formula	symmetry	system	theory	remark	surface ionization potential [eV]
In2S3	Fddd	(010) surface, 10.7 Å film	HISS	-	6.95
tetragonal Sr$_2$MgTeO$_6$	-	(1 0 1)-oriented surface	r2SCAN	-	4.49
rhombohedral CsNdTe$_2$	R$\bar{3}$m	(10$\bar{1}$4)-oriented surface, outermost layer Te, subsurface CsNd, from the bulk band edges	r²SCAN+rVV10	4f levels left out	4.53
rhombohedral SnZrBr$_6$	R$\bar{3}$	(11$\bar{2}$0)-oriented surface, 17.1 Å film	r2SCAN	-	6.83
Cs(NH3)OH	P21/c	(001) surface, ending in H (out of CsH2) over H, N, half a plane of H, N, H, Cs, half a plane of H, H, CsH (out of CsH2) and H, from the bulk band edges	r²SCAN+rVV10	-	4.39